r²SCAN predicts that YAgAu [No. 123] has a cell volume V of 126.1 Å³ and a number of atoms in the cell of 6.